Simulation summary

Y₃Ni₂Ga₂ [Pbcm] by r²SCAN -> V_zz at the Ni nucleus 6.10 ×10²¹ V/m², asymmetry parameter of the electric field gradient at Ni 0.07, absolute value of the nuclear quadrupole coupling constant of nickel 23.9 MHz, position of the highest-frequency peak in the nickel NQR spectrum 11.9 MHz
FeCo2Ni [Cmme] by r²SCAN -> V_zz at the Fe nucleus 0.34 ×10²¹ V/m², asymmetry parameter of the electric field gradient at Fe 0.72, V_zz at the Ni nucleus -1.70 ×10²¹ V/m², asymmetry parameter of the electric field gradient at Ni 0.40, absolute value of the nuclear quadrupole coupling constant of nickel 6.64 MHz, position of the highest-frequency peak in the nickel NQR spectrum 3.41 MHz
LaFe₉Al₂ [P4/mbm] by r²SCAN -> V_zz at the La nucleus 3.68 ×10²¹ V/m², asymmetry parameter of the electric field gradient at La 0.00, absolute value of the nuclear quadrupole coupling constant of lanthanum 18.3 MHz, position of the highest-frequency peak in the lanthanum NQR spectrum 3.93 MHz, V_zz at the Al nucleus 0.40 ×10²¹ V/m², asymmetry parameter of the electric field gradient at Al 0.33
Li₄P₂O₈·4H₂O [P2₁/c] by r²SCAN -> V_zz at the P nucleus 5.76 ×10²¹ V/m², asymmetry parameter of the electric field gradient at P 0.18
LiTlScCl₅ [C2/c] by r2SCAN+rVV10 -> V_zz at the Li nucleus 0.041 ×10²¹ V/m², asymmetry parameter of the electric field gradient at Li 0.70, absolute value of the nuclear quadrupole coupling constant of lithium 0.040 MHz, position of the highest-frequency peak in the lithium NQR spectrum 0.022 MHz, V_zz at the Tl nucleus 12.2 ×10²¹ V/m², asymmetry parameter of the electric field gradient at Tl 0.49
Mg₂Ir₂Ge [Immm] by r²SCAN -> V_zz at the Mg nucleus -1.36 ×10²¹ V/m², asymmetry parameter of the electric field gradient at Mg 0.79, absolute value of the nuclear quadrupole coupling constant of magnesium 6.53 MHz, position of the highest-frequency peak in the magnesium NQR spectrum 1.79 MHz, V_zz at the Ge nucleus 23.3 ×10²¹ V/m², asymmetry parameter of the electric field gradient at Ge 0.49
HgFe(SCN)₄ [I-4] by r²SCAN -> V_zz at the Fe nucleus 16.0 ×10²¹ V/m², V_zz at the N nucleus -3.19 ×10²¹ V/m², asymmetry parameter of the electric field gradient at N 0.63
NiRuRhIr [R3m] by r²SCAN -> V_zz at the Ni nucleus 1.14 ×10²¹ V/m², asymmetry parameter of the electric field gradient at Ni 0.00, absolute value of the nuclear quadrupole coupling constant of nickel 4.45 MHz, position of the highest-frequency peak in the nickel NQR spectrum 2.23 MHz
MgAg₆In [P4/mmm] by r²SCAN -> V_zz at the Mg nucleus -0.45 ×10²¹ V/m², asymmetry parameter of the electric field gradient at Mg 0.00, absolute value of the nuclear quadrupole coupling constant of magnesium 2.14 MHz, position of the highest-frequency peak in the magnesium NQR spectrum 0.643 MHz, V_zz at the In nucleus 2.56 ×10²¹ V/m², asymmetry parameter of the electric field gradient at In 0.00
CaMgCu10 [Pmmm] by r²SCAN -> V_zz at the Ca nucleus 2.47 ×10²¹ V/m², asymmetry parameter of the electric field gradient at Ca 0.03, absolute value of the nuclear quadrupole coupling constant of calcium 2.43 MHz, position of the highest-frequency peak in the calcium NQR spectrum 0.521 MHz, V_zz at the Mg nucleus 1.69 ×10²¹ V/m², asymmetry parameter of the electric field gradient at Mg 0.02
ScTi₂ [Cmcm] by r²SCAN -> V_zz at the Sc nucleus -3.00 ×10²¹ V/m², asymmetry parameter of the electric field gradient at Sc 0.37, absolute value of the nuclear quadrupole coupling constant of scandium 15.9 MHz, position of the highest-frequency peak in the scandium NQR spectrum 3.37 MHz, V_zz at the Ti nucleus -0.80 ×10²¹ V/m², asymmetry parameter of the electric field gradient at Ti 0.54
SrFe3Cl12 [R3c] by r2SCAN+U+rVV10 -> V_zz at the Sr nucleus -2.01 ×10²¹ V/m², asymmetry parameter of the electric field gradient at Sr 0.00, absolute value of the nuclear quadrupole coupling constant of strontium 14.8 MHz, position of the highest-frequency peak in the strontium NQR spectrum 2.47 MHz, V_zz at the Fe nucleus -3.14 ×10²¹ V/m², asymmetry parameter of the electric field gradient at Fe 0.44
LiBaPd₂Ge₂ [P-3m1] by r²SCAN -> V_zz at the Li nucleus 0.15 ×10²¹ V/m², asymmetry parameter of the electric field gradient at Li 0.00, absolute value of the nuclear quadrupole coupling constant of lithium 0.146 MHz, position of the highest-frequency peak in the lithium NQR spectrum 0.073 MHz, V_zz at the Ba nucleus -5.04 ×10²¹ V/m², asymmetry parameter of the electric field gradient at Ba 0.00
Ag₂CuAsSe₄ [I-4] by r2SCAN+rVV10 -> V_zz at the Cu nucleus -1.31 ×10²¹ V/m², asymmetry parameter of the electric field gradient at Cu 0.00, absolute value of the nuclear quadrupole coupling constant of copper 6.95 MHz, position of the highest-frequency peak in the copper NQR spectrum 3.47 MHz, V_zz at the As nucleus 0.53 ×10²¹ V/m², asymmetry parameter of the electric field gradient at As 0.00
KGeWO5 [C2/c] by r2SCAN+U -> V_zz at the K nucleus 3.09 ×10²¹ V/m², asymmetry parameter of the electric field gradient at K 0.07, absolute value of the nuclear quadrupole coupling constant of potassium 4.51 MHz, position of the highest-frequency peak in the potassium NQR spectrum 2.26 MHz, V_zz at the Ge nucleus 1.74 ×10²¹ V/m², asymmetry parameter of the electric field gradient at Ge 0.67
Y₃CuAl₃Ge₂ [P-62m] by r²SCAN -> V_zz at the Al nucleus 0.99 ×10²¹ V/m², asymmetry parameter of the electric field gradient at Al 0.88, absolute value of the nuclear quadrupole coupling constant of aluminum 3.53 MHz, position of the highest-frequency peak in the aluminum NQR spectrum 0.951 MHz, V_zz at the Ge nucleus -10.0 ×10²¹ V/m², asymmetry parameter of the electric field gradient at Ge 0.00
WFe4Ge [Imma] by r²SCAN -> V_zz at the W nucleus 5.66 ×10²¹ V/m², asymmetry parameter of the electric field gradient at W 0.27, V_zz at the Ge nucleus -3.27 ×10²¹ V/m², asymmetry parameter of the electric field gradient at Ge 0.02, absolute value of the nuclear quadrupole coupling constant of germanium 15.5 MHz, position of the highest-frequency peak in the germanium NQR spectrum 2.59 MHz
Sc₂ZrAu₂ [P4/mbm] by r²SCAN -> V_zz at the Sc nucleus -1.57 ×10²¹ V/m², asymmetry parameter of the electric field gradient at Sc 0.29, absolute value of the nuclear quadrupole coupling constant of scandium 8.37 MHz, position of the highest-frequency peak in the scandium NQR spectrum 1.78 MHz, V_zz at the Zr nucleus 6.21 ×10²¹ V/m², asymmetry parameter of the electric field gradient at Zr 0.00
Sc₂Fe₃Sn [P6₃/mmc] by r²SCAN -> V_zz at the Sn nucleus -5.57 ×10²¹ V/m², asymmetry parameter of the electric field gradient at Sn 0.00
NiRhSi [Pnma] by r²SCAN -> V_zz at the Ni nucleus 1.04 ×10²¹ V/m², asymmetry parameter of the electric field gradient at Ni 0.34, absolute value of the nuclear quadrupole coupling constant of nickel 4.07 MHz, position of the highest-frequency peak in the nickel NQR spectrum 2.07 MHz, V_zz at the Rh nucleus -3.72 ×10²¹ V/m², asymmetry parameter of the electric field gradient at Rh 0.41
CoTaWO₆ [P4₂nm] by r2SCAN+U -> V_zz at the Co nucleus -9.00 ×10²¹ V/m², asymmetry parameter of the electric field gradient at Co 0.28, absolute value of the nuclear quadrupole coupling constant of cobalt 91.4 MHz, position of the highest-frequency peak in the cobalt NQR spectrum 19.4 MHz, V_zz at the Ta nucleus 20.3 ×10²¹ V/m², asymmetry parameter of the electric field gradient at Ta 0.98
Rb₃Na(CO₃)₂ [P-3m1] by r²SCAN -> V_zz at the Na nucleus 0.46 ×10²¹ V/m², asymmetry parameter of the electric field gradient at Na 0.00, absolute value of the nuclear quadrupole coupling constant of sodium 1.16 MHz, position of the highest-frequency peak in the sodium NQR spectrum 0.580 MHz, V_zz at the C nucleus 3.04 ×10²¹ V/m², asymmetry parameter of the electric field gradient at C 0.00
SrMnF₅ [C2/c] by r2SCAN+U -> V_zz at the Sr nucleus -2.78 ×10²¹ V/m², asymmetry parameter of the electric field gradient at Sr 0.23, absolute value of the nuclear quadrupole coupling constant of strontium 20.5 MHz, position of the highest-frequency peak in the strontium NQR spectrum 3.40 MHz, V_zz at the Mn nucleus -5.71 ×10²¹ V/m², asymmetry parameter of the electric field gradient at Mn 0.75
MgPd2F8 [C2/m] by r²SCAN -> V_zz at the Mg nucleus -1.00 ×10²¹ V/m², asymmetry parameter of the electric field gradient at Mg 0.49, absolute value of the nuclear quadrupole coupling constant of magnesium 4.83 MHz, position of the highest-frequency peak in the magnesium NQR spectrum 1.39 MHz
Sr₂CaS₃ [Immm] by r2SCAN+rVV10 -> V_zz at the Sr nucleus 0.68 ×10²¹ V/m², asymmetry parameter of the electric field gradient at Sr 0.88, absolute value of the nuclear quadrupole coupling constant of strontium 4.99 MHz, position of the highest-frequency peak in the strontium NQR spectrum 0.777 MHz, V_zz at the Ca nucleus 0.88 ×10²¹ V/m², asymmetry parameter of the electric field gradient at Ca 0.57
TlAgHfSe₃ [P2₁/m] by r2SCAN+rVV10 -> V_zz at the Tl nucleus -4.73 ×10²¹ V/m², asymmetry parameter of the electric field gradient at Tl 0.72, V_zz at the Ag nucleus -1.59 ×10²¹ V/m², asymmetry parameter of the electric field gradient at Ag 0.70, V_zz at the Hf nucleus -9.33 ×10²¹ V/m², asymmetry parameter of the electric field gradient at Hf 0.65
NbP₂S₆ [P1] by r2SCAN+rVV10 -> V_zz at the Nb nucleus 8.57 ×10²¹ V/m², asymmetry parameter of the electric field gradient at Nb 0.27, absolute value of the nuclear quadrupole coupling constant of niobium 66.3 MHz, position of the highest-frequency peak in the niobium NQR spectrum 11.0 MHz
SrCoNiGe2 [I-4m2] by r²SCAN -> V_zz at the Ge nucleus 9.99 ×10²¹ V/m², asymmetry parameter of the electric field gradient at Ge 0.11, absolute value of the nuclear quadrupole coupling constant of germanium 47.3 MHz, position of the highest-frequency peak in the germanium NQR spectrum 7.88 MHz
Y₃CuAl₅ [P-62m] by r²SCAN -> V_zz at the Y nucleus -5.30 ×10²¹ V/m², asymmetry parameter of the electric field gradient at Y 0.17, V_zz at the Cu nucleus 0.10 ×10²¹ V/m², asymmetry parameter of the electric field gradient at Cu 0.00, absolute value of the nuclear quadrupole coupling constant of copper 0.524 MHz, position of the highest-frequency peak in the copper NQR spectrum 0.262 MHz
SrAgAu₁₀ [Pmmm] by r²SCAN -> V_zz at the Sr nucleus 4.82 ×10²¹ V/m², asymmetry parameter of the electric field gradient at Sr 0.42, absolute value of the nuclear quadrupole coupling constant of strontium 35.5 MHz, position of the highest-frequency peak in the strontium NQR spectrum 5.83 MHz, V_zz at the Ag nucleus 4.57 ×10²¹ V/m², asymmetry parameter of the electric field gradient at Ag 0.40
Ag5Ga4 [Immm] by r²SCAN -> V_zz at the Ga nucleus -1.72 ×10²¹ V/m², asymmetry parameter of the electric field gradient at Ga 0.37, absolute value of the nuclear quadrupole coupling constant of gallium 7.10 MHz, position of the highest-frequency peak in the gallium NQR spectrum 3.63 MHz
ScCu [Cmcm] by r²SCAN -> V_zz at the Sc nucleus 0.83 ×10²¹ V/m², asymmetry parameter of the electric field gradient at Sc 0.61, absolute value of the nuclear quadrupole coupling constant of scandium 4.42 MHz, position of the highest-frequency peak in the scandium NQR spectrum 0.910 MHz, V_zz at the Cu nucleus 4.41 ×10²¹ V/m², asymmetry parameter of the electric field gradient at Cu 0.91